Calculations on In₂MgS₄ [P6₃mc, #186] (+1% [11̄00] uniaxial strain, lateral dimensions fixed) with HSE06@PBE yield a computed min. direct gap of 1.485 eV.